formula, symmetry, case, theory, maximum long-time d-shell magnetic moment in the paramagnetic phase [Bohr magnetons], largest instantaneous d-shell magnetic moment [Bohr magnetons], quasiparticle mass enhancement
Sc3Fe2RuSi3, Amm2, -3.6% biaxial strain in the (001) plane, PBEsol+DMFT, 0.317, 1.704, 1.407